Calculated properties

Ni$_{3}$RuPt$_{12}$ (P4/mmm, No. 123)
functional: r²SCAN
size of the spin moment per ruthenium atom with spin-orbit interaction included: 1.72 μ_B
net μ$_{spin}$ (SOC): 7.72 μB per formula unit

CaEuReH6 (F-43m)
functional: r²SCAN
size of the spin moment per europium atom with spin-orbit interaction included: 6.45 μ_B
size of the spin moment per rhenium atom with spin-orbit interaction included: 0.21 μ_B
net μ$_{spin}$ (SOC): 6.02 μB per formula unit

cesium mercury uranium bromide (Cs2Hg2UBr6) (No. 12)
functional: r2SCAN+rVV10
size of the spin moment per uranium atom with spin-orbit interaction included: 1.83 μ_B
net μ$_{spin}$ (SOC): 1.90 μB per formula unit

TlCu$_{6}$O$_{8}$I (Fm$\bar{3}$m, No. 225)
functional: r²SCAN
size of the spin moment per copper atom with spin-orbit interaction included: 0.43 μ_B
size of the spin moment per oxygen atom with spin-orbit interaction included: 0.15 μ_B
net μ$_{spin}$ (SOC): 3.93 μB per formula unit

LiCa$_{2}$PaTe$_{4}$ (P2/m, No. 10)
functional: r2SCAN+rVV10
size of the spin moment per protactinium atom with spin-orbit interaction included: 1.38 μ_B

Rb$_{2}$TaCl$_{4}$F$_{2}$ (C2/m, No. 12)
functional: r2SCAN+rVV10
size of the spin moment per tantalum atom with spin-orbit interaction included: 0.33 μ_B

Pu$_{3}$Br$_{3}$F$_{5}$ (P$\bar{6}$2m, No. 189)
functional: r2SCAN+U
size of the spin moment per plutonium atom with spin-orbit interaction included: 4.56 μ_B
net μ$_{spin}$ (SOC): 15.56 μB per formula unit

EuCuScTe$_{3}$ (Cmcm, No. 63)
functional: r2SCAN+rVV10
size of the spin moment per europium atom with spin-orbit interaction included: 6.87 μ_B
net μ$_{spin}$ (SOC): 6.97 μB per formula unit

NiIr (P$\bar{6}$m2, No. 187)
functional: r²SCAN
size of the spin moment per nickel atom with spin-orbit interaction included: 0.97 μ_B
size of the spin moment per iridium atom with spin-orbit interaction included: 0.57 μ_B
net μ$_{spin}$ (SOC): 1.49 μB per formula unit

Y$_{3}$WAl$_{3}$Ge$_{2}$ (P$\bar{6}$2m, No. 189)
functional: r²SCAN
size of the spin moment per tungsten atom with spin-orbit interaction included: 0.96 μ_B

Hf$_{3}$Cr$_{2}$Ga$_{6}$ (Pmmn, No. 59)
functional: r²SCAN
size of the spin moment per chromium atom with spin-orbit interaction included: 2.96 μ_B

Rb$_{3}$CmBr$_{6}$ (P2$_{1}$/c, No. 14)
functional: r2SCAN+rVV10
Cm spin moment magnitude (with SOC): 6.58 μ_B
net μ$_{spin}$ (SOC): 6.84 μB per formula unit

Pb2MnPaS5 (Cmc21)
functional: r²SCAN
size of the spin moment per manganese atom with spin-orbit interaction included: 4.08 μ_B
size of the spin moment per protactinium atom with spin-orbit interaction included: 0.69 μ_B
net μ$_{spin}$ (SOC): 0.85 μB per formula unit

Gd6BiO12 (R-3)
functional: r²SCAN
size of the spin moment per gadolinium atom with spin-orbit interaction included: 6.78 μ_B
net μ$_{spin}$ (SOC): 40.82 μB per formula unit

neptunium trichloride (P6$_{3}$/m, No. 176)
functional: r2SCAN+U
size of the spin moment per neptunium atom with spin-orbit interaction included: 3.66 μ_B
net μ$_{spin}$ (SOC): 3.88 μB per formula unit

double perovskite Sr2NiTeO6 (C2/m)
functional: r2SCAN+U
size of the spin moment per nickel atom with spin-orbit interaction included: 1.71 μ_B

CrW$_{2}$O$_{6}$ (P3, No. 143)
functional: r2SCAN+U
size of the spin moment per chromium atom with spin-orbit interaction included: 2.49 μ_B
net μ$_{spin}$ (SOC): 5.93 μB per formula unit

UNp2TaN4 (P2/m)
functional: r²SCAN
size of the spin moment per uranium atom with spin-orbit interaction included: 0.63 μ_B
net μ$_{spin}$ (SOC): 7.05 μB per formula unit

Na$_{4}$InPu$_{3}$S$_{8}$ (R$\bar{3}$m, No. 166)
functional: r²SCAN
size of the spin moment per plutonium atom with spin-orbit interaction included: 4.54 μ_B
net μ$_{spin}$ (SOC): 14.52 μB per formula unit

Ba$_{4}$FePu$_{3}$O$_{12}$ (P$\bar{1}$, No. 2)
functional: r2SCAN+U
size of the spin moment per iron atom with spin-orbit interaction included: 3.39 μ_B
net μ$_{spin}$ (SOC): 13.51 μB per formula unit

Ni5Pt2Zn2 (P-1)
functional: r²SCAN
size of the spin moment per platinum atom with spin-orbit interaction included: 0.18 μ_B
net μ$_{spin}$ (SOC): 3.03 μB per formula unit

HgMnGa4S8 (P-4)
functional: r²SCAN
size of the spin moment per manganese atom with spin-orbit interaction included: 4.23 μ_B

AcCrGeO$_{6}$ (P$\bar{3}$1c, No. 163)
functional: r2SCAN+U
size of the spin moment per chromium atom with spin-orbit interaction included: 1.03 μ_B
net μ$_{spin}$ (SOC): 1.00 μB per formula unit

AlVW2O8 (P2/c)
functional: r2SCAN+U
size of the spin moment per vanadium atom with spin-orbit interaction included: 1.57 μ_B
size of the spin moment per tungsten atom with spin-orbit interaction included: 0.39 μ_B